DFT results

BiNaCs₂Cl₆ (Fm3̄m, no. 225) by vdW-DF3-opt2 => cell volume V 1252 Å³, number of atoms in the cell 40, volume per atom 31.31 Å³
AlCoCl₆ (C2, no. 5) by r2SCAN+U+rVV10 => unit cell volume (Z = 2) 337.4 Å³, volume per atom 21.09 Å³